First-principles data

| Crystal | Symmetry | Case | Theory | Lowest zone-center optical phonon frequency (negative if imaginary) [cm-1] |
|---|---|---|---|---|
| TiIrRhPt | Pmmm | +3% axial strain in the [100] direction | PET-OMAD-S (machine-learned potential) | 129.7 |
| ordered Cd₀.₄Hg₀.₆S₀.₂Se₀.₈ | R3m | - | DFT (PBEsol) | 17.89 |
| Ti₄IrPd | P4/mmm | - | hybrid DFT (HSE06) | 93.39 |
| LiGeP | R3m | - | DFT (PBEsol) | 167.5 |